r2SCAN+rVV10 run on La3NPSb [P2_1/m] finished: g(EF) = 0.014 per eV per atom
r2SCAN meta-GGA run on Co3In16La4 [P4/mmm] finished: g(EF) = 0.27 per eV per atom
r2SCAN meta-GGA run on ErS [Fm-3m] finished: g(EF) = 0.41 per eV per atom
r2SCAN meta-GGA run on AlCu2Pt8 [C2/m] finished: g(EF) = 0.67 per eV per atom
r2SCAN meta-GGA run on AlCr5Mn6 [Cmmm] finished: g(EF) = 0.60 per eV per atom
r2SCAN meta-GGA run on Ge4La3Pd2Rh2 [Immm] finished: g(EF) = 0.60 per eV per atom
r2SCAN meta-GGA run on Ag2In3IrY3 [P-62m] finished: g(EF) = 0.70 per eV per atom
r2SCAN meta-GGA run on LaZn7 [Immm] finished: g(EF) = 0.34 per eV per atom
r2SCAN meta-GGA run on AuNb3Ta6 [P2_1/m] finished: g(EF) = 0.85 per eV per atom
r2SCAN meta-GGA run on Ag14AuPt [Amm2] finished: g(EF) = 0.30 per eV per atom
r2SCAN meta-GGA run on Ba4Al3Si5 [P-6m2] finished: g(EF) = 0.44 per eV per atom
r2SCAN meta-GGA run on MnGa3 [Pnma] finished: g(EF) = 0.32 per eV per atom
r2SCAN meta-GGA run on Hf2ReRh [Fm-3m] finished: g(EF) = 0.20 per eV per atom
r2SCAN meta-GGA run on Au4Mg5Rh [P4/mmm] finished: g(EF) = 0.28 per eV per atom
r2SCAN meta-GGA run on IrPt2Zn5 [I4/mmm] finished: g(EF) = 0.30 per eV per atom
r2SCAN meta-GGA run on CNiY [P4_2/mmc] finished: g(EF) = 0.36 per eV per atom
r2SCAN meta-GGA run on Co13Rh3 [P-6m2] finished: g(EF) = 0.71 per eV per atom
r2SCAN meta-GGA run on Ca2CuGa4Zn3 [P-4m2] finished: g(EF) = 0.37 per eV per atom
r2SCAN meta-GGA run on FeMg14Zn [Amm2] finished: g(EF) = 0.40 per eV per atom
r2SCAN meta-GGA run on CoMnTi2 [Fm-3m] finished: g(EF) = 0.28 per eV per atom